| compound | space group | system | method | result |
|---|---|---|---|---|
| Co₃Mn₄ | I4/mmm | double counting: fixed, bands: r2scan, kelvin: 600 | r²SCAN+DMFT at 600 K with a fixed double counting, paramagnetic, with an assumed rate for phonons | DMFT resistivity at 600 K 114.8 micro-ohm cm; paramagnetic DMFT Seebeck coefficient at 600 K 6 uV/K |
| Heusler SnZrCo₂ | Fm3̄m | - | r²SCAN+DMFT at 600 K with a fixed double counting, paramagnetic, with an assumed rate for phonons | DMFT resistivity at 600 K 183 micro-ohm cm |